DFT-PBEsol predicts that RuInF6 [R-3m, #166] (remark: not the ground state; doubtful) has a cell volume (hexagonal axes, Z = 3) of 368.3 Å³. SevenNet-0 (machine-learned potential) gives Hf2TaSi6 [C222, #21] a conventional cell volume (Z = 2) of 279.9 Å³. MACE-MPA-0 (machine-learned potential) gives Fe4Sb5O13 [P-1, #2] (remark: not the ground state) a cell volume V of 687.3 Å³ and a number of formula units Z of 2. DFT-r2SCAN gives SrMo2O5 [C2/m, #12] a volume of the unit cell (Z = 16) of 1541 Å³. DFT-r2SCAN predicts that Ca3Fe2Ni4 [C2/m, #12] has a unit-cell volume of 324.9 Å³ and a number of atoms in the cell of 18. DFT-PBE gives SnSiGe2 [Pm, #6] a conventional cell volume of 308.7 Å³ and a number of formula units Z of 3. DFT-r2SCAN gives Mo2Sb3 [C2/m, #12] a unit cell volume of 425.1 Å³ and a number of formula units Z of 4. DFT-PBEsol gives LaAu2AgAl2 [P-3m1] a cell volume V (6 atoms) of 119.8 Å³. DFT-r2SCAN gives CsSr2AtO6 [R3] a cell volume V (hexagonal axes, 30 atoms) of 567.0 Å³ and a volume per atom of 18.90 Å³. MACE-MPA-0 (machine-learned potential) gives SnO2 [Ibam, #72] a unit-cell volume of 637.3 Å³, a number of formula units Z of 12 and a volume per atom of 17.70 Å³. DFT-r2SCAN gives V3PtB4 [Pmmm] a cell volume V (Z = 1) of 75.29 Å³. MACE-MPA-0 (machine-learned potential) gives MnIn2O4 [Fd-3m, #227] a cell volume of 769.3 Å³ and a number of atoms in the cell of 56. PET-MAD-S 1.6 (machine-learned potential) gives Ti3B2Si [P63/mmc, #194] a volume of the unit cell (Z = 2) of 157.6 Å³ and a volume per atom of 13.13 Å³. DFT-PBE predicts that BaFe4Sb12 [Im-3, #204] has a unit cell volume (34 atoms) of 789.1 Å³. DFT-r2SCAN predicts that NbVB4 [P6/mmm, #191] has a conventional cell volume (Z = 1) of 51.00 Å³. r2SCANh gives rock-salt HfC [Fm-3m] a unit cell volume of 99.92 Å³ and a number of formula units Z of 4.